Calculated properties

| Crystal | Symmetry | Theory | Result |
|---|---|---|---|
| Y2Ni8InSnAl4 | C2/m | BEEF-vdW | cell volume 511.0 Å³; number of formula units Z 2 |
| EuFe2As2 | I4/mmm | DFT-r2SCAN | cell volume 190.9 Å³; number of atoms in the cell 10 |
| Mo2Si3Ge | Amm2 | DFT-PBEsol | cell volume 164.3 Å³; number of formula units Z 2 |
| Cs3Li5Ge2 | P-3m1 | DFT-r2SCAN | cell volume 360.8 Å³; number of formula units Z 1; volume per atom 36.08 Å³ |
| BaAu2AlGe | P4/nmm | DFT-r2SCAN | cell volume (10 atoms) 226.3 Å³ |
| Tl2CdZnF6 | P4/mmm | SCAN+rVV10 | cell volume 154.2 Å³; number of formula units Z 1 |
| Tl8YBi7O16 | P2 | DFT-r2SCAN | cell volume 693.8 Å³; number of atoms in the cell 32; volume per atom 21.68 Å³ |
| Ti2VC3 | I4/mmm | PET-MAD-S 1.6 (machine-learned potential) | cell volume 118.0 Å³; number of atoms in the cell 12 |
| ScCuRhSi2 | I-4m2 | rSCAN | cell volume 149.6 Å³; number of formula units Z 2 |
| ordered Si0.625Ge0.375 | P-43m | DFT-PBEsol | cell volume 168.8 Å³; number of atoms in the cell 8; volume per atom 21.11 Å³ |
| CaBGeP | P4/nmm | DFT-PBEsol | cell volume (8 atoms) 141.9 Å³ |
| monoclinic Cu2GeS3 | - | r2SCAN+rVV10 | cell volume (24 atoms) 433.2 Å³ |
| CaSnN2 | P4/nmm | DFT-HSE06 | cell volume (8 atoms) 124.9 Å³ |
| Ba2SrCaSn4O12 | I4/mmm | rigid-ion Morse (force field) | cell volume 544.7 Å³; number of atoms in the cell 40; volume per atom 13.62 Å³ |
| CdAl4As4S | R3m | DFT-PBEsol | cell volume (hexagonal axes) 696.2 Å³; number of formula units Z 3; volume per atom 23.21 Å³ |
| TaWMo2 | Fm-3m | DFT-PBE | cell volume (16 atoms) 261.8 Å³ |
| CuPt-type Ga2AsSb | - | DFT-PBE | cell volume (hexagonal axes) 329.6 Å³; number of formula units Z 3 |
| TlCeCu2F8 | I422 | r2SCAN+U | cell volume (24 atoms) 366.7 Å³; volume per atom 15.28 Å³ |
| Y6SbO12 | R-3 | SG4 | cell volume (hexagonal axes, Z = 3) 761.8 Å³ |
| LaYBi | I4/mmm | r2SCAN+rVV10 | cell volume 366.1 Å³; number of formula units Z 4 |
| Sc2TiPt3 | Immm | DFT-r2SCAN | cell volume (12 atoms) 210.7 Å³ |
| Ti3SiO6 | P212121 | r2SCAN+U | cell volume (40 atoms) 451.6 Å³ |
| RbTlCeCl6 | P-31c | r2SCAN+rVV10 | cell volume 610.7 Å³; number of atoms in the cell 18 |
| RbAuF2 | P4/mmm | DFT-r2SCAN | cell volume (Z = 1) 83.32 Å³ |
| ordered Mg0.5Cd0.5Te | P3m1 | PET-OMat-S+D3(BJ) (machine-learned potential) | cell volume (4 atoms) 135.4 Å³; volume per atom 33.86 Å³ |
| FeCo4Sn5 | P4/mmm | PET-OMat-S (machine-learned potential) | cell volume 156.6 Å³; number of atoms in the cell 10 |
| ordered Cs0.5Rb0.5LiSe | P4mm | SevenNet-l3i5 (machine-learned potential) | cell volume 171.5 Å³; number of atoms in the cell 6 |
| CaAs2O6 | P-31m | DFT-r2SCAN | cell volume (Z = 1) 103.4 Å³ |
| KAuBr3 | C2/m | r2SCAN+rVV10 | cell volume 626.6 Å³; number of formula units Z 4; volume per atom 31.33 Å³ |
| C18H12N2O2Pt | P21/c | r2SCAN+rVV10 | cell volume 669.2 Å³; number of formula units Z 2 |
| NiRhO3 | R-3 | r2SCAN+U | cell volume (hexagonal axes) 303.3 Å³; number of atoms in the cell 30; volume per atom 10.11 Å³ |
| SrCd2TeO6 | P-1 | r2SCAN+rVV10 | cell volume 261.8 Å³; number of atoms in the cell 20 |